Computed values

tetragonal GaAgMg2Ba [I4mm, no. 107] was studied in AM05 (remark: doubtful: it relaxed to a cell whose proportions differ from the given one's by over 8%), where its unit cell volume equals 256.7 Å³, its number of atoms in the cell equals 10 and its volume per atom equals 25.67 Å³.

hexagonal PbSc2N [P6_3/mmc, no. 194] was studied in DFT (r2SCAN), where its unit cell volume equals 139.8 Å³ and its number of formula units Z equals 2.

Within PET-MAD-S 1.6+D3(BJ) (machine-learned potential), trigonal In4TeSe2S [P3m1, no. 156] is found to have a volume of the conventional unit cell of 238.2 Å³ and a number of formula units Z of 1.

Within DFT (r2SCAN), trigonal B4NP2As [P3m1, no. 156] is found to have a cell volume V of 86.30 Å³ and a number of formula units Z of 1.